Simulation summary

formula & symmetry & method & result \\
\hline
AsCaMn₂N & Cmcm & r2SCAN meta-GGA & average manganese spin moment with its induced spin polarisation included 4.04 μB \\
Al₂Ga₉Y₃ & Immm & r2SCAN meta-GGA & interband contribution to ε_2 at 0.5 eV 103; interband contribution to ε_2 at 0.75 eV 80; interband contribution to ε_2 at 1 eV 66; interband contribution to ε_2 at 1.25 eV 53; interband contribution to ε_2 at 1.5 eV 41; interband contribution to ε_2 at 2 eV 30 \\